First-principles data

* orthorhombic NiSi2Tb3 [Pnma]: r²SCAN mean Bader basin volume (Tb) 19.1 Å³, mean Bader basin volume (Ni) 18.0 Å³, mean Bader basin volume (Si) 28.3 Å³
* Mg2Pd4AuTe [R-3m]: r²SCAN resistivity times mean free path along worst axis 23.1 ×10⁻¹⁶ Ω m²